Simulation summary

According to r2SCAN, Ru3Ge7 (ruthenium germanide) (space group Im-3m, #229) has a unit cell volume (Z = 4) of 653.6 Å³.

According to r²SCAN+rVV10, BiNb2S4 (space group C2) has a unit cell volume (42 atoms) of 910.6 Å³ and a volume per atom of 21.68 Å³.

At the PBEsol level, BeCd5Te6 (space group P3m1) shows a unit cell volume of 382.8 Å³ and a number of formula units Z of 1.

According to LDA, Sn6STe5 (space group P-3m1, #164) has a unit cell volume of 349.2 Å³ and a number of atoms in the cell of 12.

At the r²SCAN-L level, intermetallic Pd4Ag2Au (space group Immm, #71) shows a unit cell volume (Z = 2) of 228.1 Å³.

According to r²SCAN+U, Li2Ni3SbO8 (space group R-3) has a unit cell volume (hexagonal axes, 42 atoms) of 428.0 Å³.

According to PBEsol, BaSrZr2O6 (barium strontium zirconium oxide) (space group Fm-3m, #225) has a unit cell volume (40 atoms) of 577.2 Å³.

According to PBEsol, Ta3NbSi2 (tantalum niobium silicide) (space group Cmcm, #63) has a unit cell volume of 380.8 Å³ and a number of formula units Z of 4.

At the r2SCAN level, BaHfSi3O9 (space group P321) shows a unit cell volume (Z = 3) of 572.5 Å³ and a volume per atom of 13.63 Å³.

According to MACE-MPA-0 (machine-learned potential), wurtzite indium antimonide has a unit cell volume of 144.4 Å³ and a number of formula units Z of 2.

At the MACE-MPA-0 (machine-learned potential) level, HfReSi (hafnium rhenium silicide) (space group P-62m, #189) shows a unit cell volume of 142.8 Å³ and a number of formula units Z of 3.

According to PBE, NiSnS (space group P213) has a unit cell volume (Z = 4) of 208.0 Å³ and a volume per atom of 17.33 Å³.

At the r²SCAN+rVV10 level, Fr6Te2SeS (space group P3, #143) shows a unit cell volume of 483.4 Å³ and a number of formula units Z of 1.

At the MACE-MPA-0 (machine-learned potential) level, inverse Heusler AlFeMn2 (space group F-43m, #216) shows a unit cell volume of 190.6 Å³ and a number of atoms in the cell of 16.

At the PET-OMat-S (machine-learned potential) level, GaTiO3 (gallium titanium oxide) (space group R-3, #148) shows a unit cell volume (hexagonal axes) of 315.4 Å³, a number of formula units Z of 6 and a volume per atom of 10.51 Å³.

According to PET-OMAD-S (machine-learned potential), CuGeNO (space group Pmc21, #26) has a unit cell volume (8 atoms) of 105.2 Å³.